DFT results

| Crystal | Space group | System | Functional | Remark | Result |
|---|---|---|---|---|---|
| PdCuAl2 | Fm-3m | - | sX-LDA | - | D(E) averaged from about 0.2 eV below to about 0.2 eV above EF 0.168 states/eV per atom; average vF 14.78 10⁵ m/s |
| HfTa8Pt8AuGa9(10-10) surface | P31m | - | DFT-r2SCAN | - | surface energy σ 2.55 J/m2 |
| Al0.85Si0.15O0.63N0.63 glass | - | - | r2SCAN+rVV10 | a learned potential made the glass | harmonic lattice specific heat CV at 500 K 1.00 J/(g K); harmonic lattice specific heat CV at 600 K 1.06 J/(g K) |
| Ti6NiBi2 | P-62m | - | DFT-r2SCAN | - | bulk modulus B0 115 GPa |
| NiIrSbO6 | P42nm | - | r2SCAN+U | - | 5p-projected electron count per Sb site in the occupied bands 1.0; DOS-weighted average of E − E_VBM over occupied Sb 5p states -5.75 eV; 2p-projected electron count per O site in the occupied bands 5.0; DOS-weighted average of E − E_VBM over occupied O 2p states -3.76 eV |
| Zn2Al2S5 | P21 | electrons | HSE06 + spin-orbit coupling | - | Seebeck coefficient at 300 K and a carrier concentration of 1e+18 cm⁻³ -329 μV K⁻¹; Seebeck coefficient at 300 K and a carrier concentration of 1e+19 cm⁻³ -149 μV K⁻¹; Seebeck coefficient at 300 K and a carrier concentration of 1e+20 cm⁻³ -50 μV K⁻¹ |
| Hf2MoO6 | P-1 | - | r2SCAN+U | the magnetic order is undecided | largest atom-resolved magnetic moment 1.15 μ_B; magnetic polarization J 0.23 T; magnetic energy difference ΔE = E_other − EFM (lowest-energy other order) 0.0 meV per magnetic atom |
| ordered Na0.5Li1.5PbO3 | C2/m | - | DFT-r2SCAN | - | E_above_hull 16 meV/atom; cohesive energy of the solid 3.92 eV per atom; D_calc 6.68 g/cm3; E_form (SOC) -1.506 eV per atom |
| ZrVO4 | P21/c | - | r2SCAN+U | - | c-axis hole effective mass 6.1 m0; effective mass of holes in the b direction 8.4 m0 |
| TaGe2 | I4/mmm | - | DFT-r2SCAN | - | L* (CIELAB colour) 78; CIELAB a* (+ red, − green) 1; b* -4; C* (CIELAB color) 4 |
| V3Ta4 | R-3 | - | PET-OMAD-S (machine-learned potential) | - | stiffness matrix element C44 28.75 GPa; Poisson's ratio (Voigt–Reuss–Hill average) 0.431; speed of sound (longitudinal, polycrystalline) 3.918 km/s; transverse elastic wave velocity in the polycrystal 1.368 km/s; elastic Debye temperature θD 184.9 K |
| Pd3Zn7 | C2/m | - | DFT-r2SCAN | - | Pd 4d PDOS at EF (states/eV/Pd atom) 0.18; Zn 3d PDOS at EF (states/eV/Zn atom) 0.007 |
| wurtzite gallium nitride | - | Li–P defect pair (Li_Ga–P_N) | DFT-HSE06 | Li_Ga–P_N can rearrange into a lower defect | binding energy Eb (Li_Ga[-1] + P_N[0] → (Li_Ga-P_N)[-1], positive means attraction) 1.04 eV; binding energy Eb (Li_Ga[-2] + P_N[0] → (Li_Ga-P_N)[-2], positive means attraction) 0.27 eV |
| Pb3Zn2S2Te3 | Imm2 | on the lattice of Cd3Zn2S2Te3 | DFT (LDA) | - | calculated Eg 0.00 eV |
| Mg2NiRhSb2 | Ibam | - | DFT-r2SCAN | - | imaginary dielectric function ε2 (interband only) at 3 eV 9.8; imaginary dielectric function ε2 (interband only) at 5 eV 7.4 |
| Ti5Al2 | C2/m | - | DFT-HSE06 | - | lowest zone-center optical phonon frequency (negative if imaginary) 151.6 cm⁻¹ |
| TiRhAl | P63/mmc | - | MACE-MPA-0 (machine-learned potential) | - | stiffness matrix element C44 17.19 GPa; Poisson's ratio (Voigt–Reuss–Hill average) 0.383; speed of sound (longitudinal, polycrystalline) 5.648 km/s; transverse elastic wave velocity in the polycrystal 2.462 km/s; elastic Debye temperature θD 336.7 K |
| NaBa3RuO6 | R-3c | at 300 kelvin | DFT-r2SCAN | - | ω at 50% κph accumulation (100 nm grains) 61 cm⁻¹; ω at 90% κph accumulation (100 nm grains) 167 cm⁻¹ |
| K3TbY2S6 | C2/m | - | r2SCAN+rVV10 | - | Vzz at the Y nucleus 1.89 ×10²¹ V/m²; (Vxx − Vyy)/Vzz at the Y site 0.00 |
| BaGa4Se7 (BGSe) | Pc | - | r2SCAN+rVV10 | without LO-TO splitting | highest optical phonon frequency at Γ 298 cm⁻¹ |
| VCr2PtN | P4/mmm | - | DFT-r2SCAN | - | calculated Eg^SOC 0.00 eV |
| Sc2Ni2Au | P4/mbm | - | DFT-r2SCAN | - | shear modulus G 40.4 GPa; modulus of elasticity in tension 109 GPa; ν 0.35; D_calc 8.40 g/cm3; bulk modulus 122 GPa; elastic anisotropy (universal index) 0.30 |
| Na5CoH8 | Cmmm | - | DFT-HSE06 | - | calculated Eg 4.01 eV |
| Cu2SiS3 | Imm2 | - | HSE06 + spin-orbit coupling | - | S_undoped(600 K) with DOS scattering -624 μV K⁻¹; S_undoped(900 K) with DOS scattering -418 μV K⁻¹ |
| As50S50 glass | - | - | DFT-r2SCAN | a learned potential made the glass | total dielectric constant (electronic + ionic) 8.519 |
| YVB4 | Pbam | - | DFT-r2SCAN | - | Vzz at the Y nucleus -3.35 ×10²¹ V/m²; (Vxx − Vyy)/Vzz at the Y site 0.82; Vzz at the V nucleus 5.54 ×10²¹ V/m²; (Vxx − Vyy)/Vzz at the V site 0.89; magnitude of the V quadrupole coupling constant 6.96 MHz; V NQR frequency ν_NQR (highest line) 1.36 MHz |
| CH6CaN2O10Re2 | P-1 | - | r2SCAN+rVV10 | - | effective DOS Nv (T = 300 K) 2.1e+21 cm^-3; VB1–VB2 splitting 0.00 eV |
| Sc6NiRu2 | Fmmm | - | DFT-r2SCAN | - | Sc 3d PDOS at EF (states/eV/Sc atom) 0.36; Ni 3d PDOS at EF (states/eV/Ni atom) 0.23; Ru 4d PDOS at EF (states/eV/Ru atom) 0.14 |
| RuNiAg2Al6 | Amm2 | - | AM05 | - | calculated Eg 0.00 eV |
| Be3Mn4Ge3O12S | P-43n | - | DFT-HSE06 | - | optical permittivity ε_opt 3.12; n 1.77; birefringence δ 0.000; normal-incidence reflectivity from ε∞ 0.077; electronic polarizability volume 29.9 Å³ per formula unit |
| Mg6PtIn2 | P-62m | - | DFT-PBEsol | - | bulk modulus B0 49 GPa |
| Ba3Zn4Ge4 | Immm | - | DFT-r2SCAN | - | ρλ product along the least favorable axis 220 ×10⁻¹⁶ Ω m² |